Calculated properties

Ba₂PdPtIn₄ [Amm2] by r2SCAN -> L* value 77, CIE 1976 a* coordinate 1, b* value 1, chroma C* 1